Calculated properties

compound	symmetry	theory	convex hull distance ΔE_hull [meV atom⁻¹]	E_coh per atom [eV atom⁻¹]	D_calc [g/cc]	formation energy with SOC [eV atom⁻¹]
Ag5SbSe4	#36	r2SCAN	0.0	2.88	6.87	-0.172
Li2AgPaCl8	P-1	r2SCAN+rVV10	51	3.84	3.41	-1.866